First-principles data

r²SCAN predicts that YTh3 in C2/m has a total spin moment of 0.00 μB per formula unit.